According to r2SCAN+rVV10 and r2SCAN, Ga2BaSiSe6 (space group P1, No. 1) (remark: signs depend on the cell's orientation) has a piezoelectric stress coefficient (e21) of -0.01 C/m², a piezoelectric stress coefficient (e22) of -0.29 C/m², a piezoelectric stress coefficient (e23) of -0.13 C/m², a piezoelectric stress coefficient (e24) of -0.13 C/m², a piezoelectric stress coefficient (e25) of -0.13 C/m² and a piezoelectric stress coefficient (e26) of -0.07 C/m².
At the r2SCAN meta-GGA level, MgZn3S4 (space group P-43m) (remark: signs depend on the cell's orientation) shows a piezoelectric stress coefficient (e14) of 0.18 C/m².
At the r2SCAN meta-GGA level, kesterite ZnAg2GeS4 (remark: signs depend on the cell's orientation) shows a piezoelectric stress coefficient (e14) of 0.36 C/m², a piezoelectric stress coefficient (e15) of -0.03 C/m², a piezoelectric stress coefficient (e31) of -0.03 C/m² and a piezoelectric stress coefficient (e36) of 0.15 C/m².
According to r2SCAN+rVV10 and r2SCAN, AlGaZnTe3Se (space group P1, No. 1) (remark: signs depend on the cell's orientation) has a piezoelectric stress coefficient (e31) of -0.01 C/m², a piezoelectric stress coefficient (e32) of 0.01 C/m², a piezoelectric stress coefficient (e33) of -0.02 C/m², a piezoelectric stress coefficient (e34) of 0.01 C/m², a piezoelectric stress coefficient (e35) of 0.00 C/m² and a piezoelectric stress coefficient (e36) of -0.06 C/m².
At the r2SCAN+rVV10 and r2SCAN level, ordered CdTe0.5Se0.5 (space group P3m1, No. 156) (remark: signs depend on the cell's orientation) shows a piezoelectric stress coefficient (e15) of 0.11 C/m², a piezoelectric stress coefficient (e22) of -0.08 C/m², a piezoelectric stress coefficient (e31) of 0.11 C/m² and a piezoelectric stress coefficient (e33) of -0.24 C/m².
At the PBEsol+U level, V4CrMnO12 (space group P1, No. 1) (remark: signs depend on the cell's orientation) shows a piezoelectric stress coefficient (e31) of -0.08 C/m², a piezoelectric stress coefficient (e32) of -0.13 C/m², a piezoelectric stress coefficient (e33) of -0.37 C/m², a piezoelectric stress coefficient (e34) of -0.23 C/m², a piezoelectric stress coefficient (e35) of 0.06 C/m² and a piezoelectric stress coefficient (e36) of -0.02 C/m².
At the r2SCAN meta-GGA level, ZnTlPO4 (space group P2_1, No. 4) (remark: signs depend on the cell's orientation) shows a piezoelectric stress coefficient (e34) of -0.06 C/m² and a piezoelectric stress coefficient (e36) of -0.01 C/m².
According to r2SCAN and PBEsol+U, CuInCr4S8 (space group F-43m) (remark: signs depend on the cell's orientation) has a piezoelectric stress coefficient (e14) of 0.13 C/m².
According to r2SCAN+rVV10 and r2SCAN, BiAs2S4 (space group P1) (remark: signs depend on the cell's orientation) has a piezoelectric stress coefficient (e21) of -0.09 C/m², a piezoelectric stress coefficient (e22) of -0.58 C/m², a piezoelectric stress coefficient (e23) of 0.15 C/m², a piezoelectric stress coefficient (e24) of -0.37 C/m², a piezoelectric stress coefficient (e25) of 0.04 C/m² and a piezoelectric stress coefficient (e26) of 0.07 C/m².
According to r2SCAN+rVV10 and r2SCAN, GaPSe3S (space group P1) (remark: signs depend on the cell's orientation) has a piezoelectric stress coefficient (e21) of 0.03 C/m², a piezoelectric stress coefficient (e22) of -0.02 C/m², a piezoelectric stress coefficient (e23) of 0.01 C/m², a piezoelectric stress coefficient (e24) of 0.01 C/m², a piezoelectric stress coefficient (e25) of -0.08 C/m² and a piezoelectric stress coefficient (e26) of 0.00 C/m².
At the r2SCAN+rVV10 and r2SCAN level, KAsSe2 (space group Cc, No. 9) (remark: signs depend on the cell's orientation) shows a piezoelectric stress coefficient (e11) of 0.13 C/m², a piezoelectric stress coefficient (e12) of -0.02 C/m², a piezoelectric stress coefficient (e13) of 0.05 C/m², a piezoelectric stress coefficient (e15) of -0.05 C/m², a piezoelectric stress coefficient (e24) of 0.04 C/m² and a piezoelectric stress coefficient (e26) of 0.04 C/m².
According to r2SCAN+rVV10 and r2SCAN, BN (space group P-6m2, No. 187) (remark: signs depend on the cell's orientation) has a piezoelectric stress coefficient (e22) of 0.35 C/m².